Compound & Symmetry & Case & Method & Result \\
\hline
Cr3C & Cmcm & - & r²SCAN & avg. Bader vol. (Cr) 10.4 Å³; avg. Bader vol. (C) 9.4 Å³ \\
Hg5O4Cl2 & Ibam & (110) surface, ending in Cl over half a plane of Hg, 2 O, Hg and Hg3O2, from the bulk band edges & HSE & surface ionization potential 7.94 eV \\
Ca2Zr7O16 & R-3 & T = 600 K & r²SCAN & lattice thermal conductivity κL 2.8 W m⁻¹ K⁻¹; isotopically pure lattice thermal conductivity 2.8 W m⁻¹ K⁻¹; lattice thermal conductivity κL for 100 nm grains 2.5 W m⁻¹ K⁻¹; thermal diffusivity of the lattice 0.89 mm²/s; isochoric heat capacity Cv 3.10 MJ/(m³ K); anharmonic phonon linewidth as a percentage of phonon frequency (weighted by heat capacity) 6.4 \\
half-Heusler MgCuBi & - & - & r²SCAN & volume-normalised absorption cross-section of a small spherical particle in water over 400–700 nm 6.6 μm²/μm³; volume-normalised absorption cross-section of a small spherical particle in water over 700–1350 nm 3.4 μm²/μm³ \\